DFT results

Compound	Functional	Remark	Result
BeSiN₂(100)/Te₂O₅(101̄) interface	r2SCAN+rVV10	-	work of separation 2.63 J/m²; shortest distance across 1.60 Å; interface dipole -0.22 eV
CaPtO₃(110)/Si₂N₂O(110) interface	r2SCAN+rVV10	-	work of separation 2.15 J/m²; shortest distance across 1.41 Å; interface dipole -1.73 eV
Fm-3m ErAs(100) on Pbcn AlTaO4(010)	r2SCAN+rVV10	this method failed a lab check: work of separation	work of separation 0.87 J/m²
Sn(110)/MoP(101̄1) interface	r2SCAN+rVV10	-	work of separation 2.62 J/m²; shortest distance across 2.81 Å; contact potential 0.142 eV
SiC₂N₄(110)/BAs(110) interface	r2SCAN+rVV10	-	work of separation 0.914 J/m²; shortest distance across 1.45 Å; interface dipole -0.316 eV
Ba₂Nb₅O₉(001)/PtO₂(110) interface	r2SCAN+rVV10	this method failed a lab check: work of separation	work of separation 3.03 J/m²
Bi₂Se₃O₁₀(110)/YOF(011̄2) interface	r2SCAN+rVV10	-	work of separation 0.598 J/m²; shortest distance across 2.17 Å; interface dipole 0.764 eV
K(100)/Ge(100) interface, coincidence cell 3	r2SCAN+rVV10	this method failed a lab check: work of separation	work of separation 1.42 J/m²
CaMoO₄(101)/Ca₂SiO₄(110) interface	r2SCAN+rVV10	-	work of separation 1.05 J/m²; shortest distance across 2.24 Å; interface dipole 1.06 eV
P-6m2 TaN(10-10) on Pm-3m CsPbBr3(100)	r2SCAN+rVV10	this method failed a lab check: work of separation	work of separation 0.49 J/m²
Co₂MnGa(100)/orthorhombic CaSnO₃(010) interface	r2SCAN+rVV10	this method failed a lab check: work of separation	work of separation 2.47 J/m²
Cu(100)/cubic ZnS(100) interface	r2SCAN+rVV10	this method failed a lab check: work of separation	work of separation 1.59 J/m²
Ti₅Te₄(110)/MgF₂(100) interface	r2SCAN+rVV10	this method failed a lab check: work of separation	work of separation 0.31 J/m²
rock-salt NbN(100)/cubic C(100) interface	r2SCAN+rVV10	this method failed a lab check: work of separation	work of separation 2.95 J/m²
LaInO₃(110)/ZnO(112̄0) interface	r2SCAN+rVV10	-	work of separation 1.69 J/m²; shortest distance across 1.92 Å; interface dipole -0.527 eV
PtS₂(0001)/MgI₂(0001) interface	r2SCAN+rVV10	-	work of separation 0.213 J/m²; shortest distance across 3.68 Å; interface dipole 0.191 eV
Pm-3n W(111) on P-3m1 Ge2Sb2Te5(0001)	r2SCAN+rVV10	this method failed a lab check: work of separation	work of separation 2.81 J/m²
Pnnm FeP2(010) on R-3m CdCN2(01-12)	r2SCAN+rVV10	-	work of separation 0.472 J/m²; shortest distance across 1.70 Å; interface dipole 1.12 eV
Fd-3m ScNi2(111) on Pa-3 CuS2(100)	r2SCAN+rVV10	-	work of separation 4.52 J/m²; shortest distance across 2.09 Å; contact potential -1.56 eV
TaB₂(101̄2)/Ti₅Si₄(101) interface	r2SCAN+rVV10	-	work of separation 3.95 J/m²; shortest distance across 2.00 Å; contact potential -0.44 eV
KNdS₂(101̄4)/Ca₄P₂O(101) interface, coincidence cell 2	r2SCAN+rVV10	-	work of separation 0.865 J/m²; shortest distance across 2.73 Å; interface dipole 0.156 eV
Pm-3m ScPt3(100) on F-43m AlSb(100)	r2SCAN+rVV10	this method failed a lab check: work of separation	work of separation 3.35 J/m²
NaI(110)/InGaSb₂(112) [zincblende (110)] interface, coincidence cell 3	r2SCAN+rVV10	-	work of separation 0.498 J/m²; shortest distance across 2.97 Å; interface dipole -0.659 eV
SrSb₂O₆(112̄0)/rhombohedral MoS₂(0001) interface	r2SCAN+rVV10	-	work of separation 0.34 J/m²; shortest distance across 2.86 Å; interface dipole 0.29 eV